MgLaAu2Zn2 (C2/m) by PBEsol (remark: doubtful: it relaxed to a cell whose proportions differ from the given one's by over 8%) → unit-cell volume (Z = 2) 239.0 Å³
NaScSeTe (R3m) by revPBE0 → unit-cell volume (hexagonal axes, Z = 3) 317.4 Å³
HgInF5 (Pmmm) by HSE06 → unit-cell volume (Z = 1) 120.5 Å³
diamond cubic elemental tin by vdW-DF2 → unit cell volume (8 atoms) 332.1 Å³
Rb2GeClBr3 (Immm) by PBEsol+D3(BJ) → unit cell volume 453.9 Å³, number of formula units Z 2, volume per atom 32.42 Å³
AlBP2 (R3m) by PBEsol → unit cell volume (hexagonal axes, 12 atoms) 190.0 Å³
BaZnVO4 (I4mm) by CHGNet 0.3.0 (machine-learned potential) → conventional cell volume (Z = 2) 210.5 Å³
RhCo4 (I4/m) by MACE-MPA-0 (machine-learned potential) → cell volume V (Z = 2) 117.9 Å³, volume per atom 11.79 Å³
Ca2HfSiO6 (P21/c) by r2SCAN → unit cell volume 218.0 Å³, number of atoms in the cell 20
Ga3Se2S (Cm) by PBE+D3(BJ) → cell volume 567.9 Å³, number of formula units Z 4
rock-salt lanthanum monoselenide by rev-vdW-DF2 → unit-cell volume (8 atoms) 227.3 Å³
CeOs2B2C (I4/mmm) by r2SCAN → unit cell volume (12 atoms) 153.0 Å³